Computed values

MnPt₆Zn in P4/mmm, No. 123 / SevenNet-0 (machine-learned potential) / conventional cell volume (Z = 1): 122.4 Å³
Cs₃Sb₂I₆Cl₃ in P3̄m1, No. 164 / r²SCAN+rVV10 / unit cell volume (Z = 1): 565.7 Å³ / volume per atom: 40.41 Å³